First-principles data

Crystal; Space group; Method; Rigidity modulus [GPa]; Elastic modulus [GPa]; Negative ratio of transverse to axial strain; Density ρ [g/cm³]; Modulus of hydrostatic compression [GPa]; Elastic anisotropy index Aᵁ
orthorhombic Mg8AgZn2; Immm, #71; r2SCAN; 24.0; 61.9; 0.29; 3.29; 48.8; 3.8